{"formula": "(100)-oriented monoclinic CaMnSiO5 surface", "sg": "C2/c, monoclinic", "case": "on: cation", "xc": "r²SCAN", "adsorption energy of H2O on a metal or metalloid ion [eV]": -0.92, "adsorption energy of NH3 on a metal or metalloid ion [eV]": -1.32, "adsorption energy of H2O on a metal or metalloid ion less that of NH3 [eV]": 0.40}